Calculated properties

We ran DFT (r2SCAN) on HfTiRh6In4 [Amm2] (+2% biaxial strain in the (001) plane) and found that its density of states within about 0.4 eV of the Fermi level is 0.428 states/eV per atom, its energy relative to the unstrained cell is 8.226 meV/atom and its mean in-plane stress, positive in tension is 4.098 GPa. We ran r2SCAN+rVV10 on a neutral Co vacancy in YTaCo4B4 [P4/mmm] (40-atom cell) and found that its density of states within about 0.4 eV of the Fermi level is 0.504 states/eV per atom. We ran DFT (PBEsol) on a neutral Al vacancy (next to 6 Al, 3 Co, 3 Ir and 2 Pt) in Ir2Co2PtAl5 [C2/m] (30-atom cell) (remark: doubtful: it relaxed to a cell whose proportions differ from the given one's by over 8%) and found that its density of states within about 0.4 eV of the Fermi level is 0.400 states/eV per atom. We ran MS-B86bl on Al at the Fe position in HfTaFe4 [F-43m] (1 in 16) and found that its density of states within about 0.4 eV of the Fermi level is 0.738 states/eV per atom, its spin polarisation near the Fermi level is -15.04 % and its largest spin moment on one atom is 1.985 μB. We ran rMS-RPBEl on CaMgInZn2 [F222] and found that its density of states within about 0.4 eV of the Fermi level is 0.464 states/eV per atom and its energy of mixing from CaMg2Zn2 and CaIn2Zn2 in the I4/mmm structure is -36.92 meV/atom. We ran DFT (PBEsol) on Mg2Au2Al [C2/m] and found that its density of states within about 0.4 eV of the Fermi level is 0.295 states/eV per atom. When Ta2MoFe [P4/mmm] is calculated with DFT (PBEsol), the density of states within about 0.4 eV of the Fermi level is 0.722 states/eV per atom, the spin polarisation near the Fermi level is 14.19 %, the largest spin moment on one atom is 0.793 μB, the magnetocrystalline anisotropy per volume (positive for an easy axis) is 1.364 MJ/m³, the orbital moment of the most magnetic element is 0.041 μB and the shear modulus (Hill average) is 84.18 GPa. We ran DFT (r2SCAN) on ZrIn2 [I4_1/amd] and found that its density of states within about 0.4 eV of the Fermi level is 0.367 states/eV per atom. When Ag at the Ir position in Y2IrSi2 [C2/m] (1 in 6) is calculated with DFT (r2SCAN), the density of states within about 0.4 eV of the Fermi level is 0.559 states/eV per atom. We ran r2SCAN+D3(BJ)-ATM on a neutral native Mg interstitial in Mg2RhIn3 [Pmma] (24-atom cell) and found that its density of states within about 0.4 eV of the Fermi level is 0.262 states/eV per atom. When Gd5YAg4Al2 [I4/mmm] is calculated with hybrid DFT (HSE06), the density of states within about 0.4 eV of the Fermi level is 0.573 states/eV per atom, the spin polarisation near the Fermi level is 21.38 %, the largest spin moment on one atom is 7.254 μB and the energy of mixing from Y3Ag2Al and Gd3Ag2Al in the P4/mmm structure is 0.073 meV/atom. We ran HSEsol on Y2InN [R-3m] and found that its density of states within about 0.4 eV of the Fermi level is 0.411 states/eV per atom.